C₃S₈ in No. 2 was studied in rVV10, where its unit cell volume equals 449.4 Å³ and its number of formula units Z equals 2.
W₂ZrNbC₄ in No. 2 was studied in r²SCAN, where its unit cell volume equals 177.9 Å³ and its number of atoms in the cell equals 16.
ordered Sn₀.₁₂₅Si₀.₈₇₅ in No. 156 was studied in GGA-PBEsol, where its unit cell volume equals 172.5 Å³ and its number of atoms in the cell equals 8.
Within GGA-PBEsol, ordered Sc₀.₆₂₅Al₀.₃₇₅N in No. 166 is found to have a unit cell volume (hexagonal axes) of 485.6 Å³, a number of atoms in the cell of 48 and a volume per atom of 10.12 Å³.